Simulation summary

When Nb2Rh5Si (space group Pbam) is calculated with DFT (r2SCAN), the cell volume (Z = 2) is 230.1 Å³. We ran DFT (r2SCAN) on Ir2Ag (space group I4/mmm, #139) and found that its cell volume is 91.89 Å³ and its number of formula units Z is 2. When BaCdSbF (space group P4/nmm, #129) is calculated with PET-OMat-S+D3(BJ) (machine-learned potential), the cell volume (Z = 2) is 204.2 Å³. When K2Au2HfTe4 (space group C222, #21) is calculated with DFT (r2SCAN), the cell volume is 582.6 Å³ and the number of formula units Z is 2. When RuCo4Cu4 (space group I4/mmm) is calculated with SevenNet-l3i5 (machine-learned potential), the cell volume is 208.1 Å³ and the number of formula units Z is 2. We ran PET-OMAD-S (machine-learned potential) on TiTaInC (space group P-6m2, #187) and found that its cell volume (8 atoms) is 119.3 Å³. When GeBi2Te4 (space group R-3m, #166) is calculated with rev-vdW-DF2, the cell volume (hexagonal axes, Z = 3) is 683.1 Å³. When ordered In0.5Al0.5P0.75As0.25 (space group Pmm2, #25) is calculated with GFN1-xTB (tight binding), the cell volume (8 atoms) is 189.7 Å³. We ran DFT-PBEsol on In4Al2NSb5 (space group P3m1, #156) and found that its cell volume (12 atoms) is 354.1 Å³. When NiGaTe2 (space group P3m1, #156) is calculated with r2SCAN+rVV10, the cell volume (4 atoms) is 93.72 Å³ and the volume per atom is 23.43 Å³. When Pb3ZrNb2O9 (space group P4mm, #99) is calculated with MACE-MPA-0 (machine-learned potential), the cell volume is 216.5 Å³ and the number of formula units Z is 1. When Ag4O3 (space group I41/amd) is calculated with N12, the cell volume (28 atoms) is 451.1 Å³.